Compound; Symmetry; Theory; Log moment slope with log volume; Hydrostatic bulk modulus [GPa]
Ag2FeF6; P42/mnm; r2SCAN+U; 0.01; 83.1
Y2V2Si2C; C2/m; r2SCAN; 7.60; 119
La5Ag4; C2/m; r2SCAN; 0.97; 43.7
Gd16Ir4In4O; F-43m; r2SCAN; 0.08; 68.7